Calculated properties

1. orthorhombic scandium platinum silicide Sc2Pt3Si2 (space group No. 55): r2SCAN mean Bader charge on scandium atoms 1.68 e, mean Bader charge on platinum atoms -1.53 e, mean Bader charge on silicon atoms 0.62 e
2. orthorhombic dicobalt silicide (Co2Si) (space group No. 62), V_{Co}[0] center, Wyckoff 4c, x = 0.17, y = 0.25, z = 0.56, cobalt-rich: r2SCAN formation energy before relaxation 1.34 eV, variation of the total magnetic moment -1.1 Bohr magnetons